Simulation summary

Within r²SCAN+rVV10, La₄Bi₂SbTe [P2/m] is found to have an energy above hull of 4 meV/atom, a cohesive energy of 4.93 eV/atom, a states at Fermi level of 0.30 per eV per atom, an unenhanced Sommerfeld coefficient of 5.68 mJ/(mol K²), a density of 7.19 g/cm³ and a formation energy with spin-orbit coupling of -1.514 eV/atom.

Cu2Te3 [Pmma] (element: Cu) was studied in r²SCAN, harmonic, where its ratio of the lowest phonon gap's upper edge to its lower (1 if there is no gap) by r2SCAN equals 1, its zero-point energy by r2SCAN equals 19.5 meV per atom, its vibrational entropy at 298 K by r2SCAN equals 227.0 J/(mol K), its mean frequency of Cu's vibrations by r2SCAN equals 117 cm⁻¹, its mean force constant of Cu by r2SCAN equals 61 N/m and its root-mean-square displacement of Cu along one axis at 0 K by r2SCAN equals 0.0552 Å.

the Ca-Au-Al compound Ca₈Au₂Al [C2/m] was studied in r²SCAN, where its energy above hull equals 62 meV/atom, its cohesive energy equals 2.83 eV/atom, its states at Fermi level equals 0.58 per eV per atom, its unenhanced Sommerfeld coefficient equals 15.1 mJ/(mol K²), its density equals 3.50 g/cm³ and its formation energy with spin-orbit coupling equals -0.375 eV/atom.

Within r²SCAN, Ti4CN3 [Cmmm] is found to have a lowest optical phonon at the zone centre (negative if imaginary) of 182.7 cm⁻¹, a mean linear thermal expansion coefficient at 300 K of 6.443 10⁻⁶/K, a mean Grüneisen parameter at 300 K of 1.785, a heat capacity at constant pressure at 300 K of 146.32 J/(mol K) and an entropy at 298.15 K of 111.60 J/(mol K).

V5Sb [Cmmm] was studied in r²SCAN, where its energy above hull equals 83 meV/atom, its cohesive energy equals 4.42 eV/atom, its states at Fermi level equals 0.73 per eV per atom, its unenhanced Sommerfeld coefficient equals 10.32 mJ/(mol K²), its density equals 7.19 g/cm³ and its formation energy with spin-orbit coupling equals -0.101 eV/atom.

PbCeN [P4/nmm] was studied in r²SCAN, quasi-harmonic to first order, at constant pressure, with the electrons' part, if any, where its heat capacity at constant pressure at 300 K by r2SCAN equals 69.9 J/(mol K).

Within r²SCAN, the La-Y-Co compound La₂Y₃Co₂ [C2/m] is found to have an energy above hull of 75 meV/atom, a cohesive energy of 4.23 eV/atom, a states at Fermi level of 0.86 per eV per atom, an unenhanced Sommerfeld coefficient of 14.21 mJ/(mol K²) and a density of 5.43 g/cm³.

the Mo-Ag-Ga compound MoAgGa₂ [P4/mmm] was studied in PBEsol+DMFT, where its electronic heat capacity coefficient γ equals 6.424 mJ/(mol K²).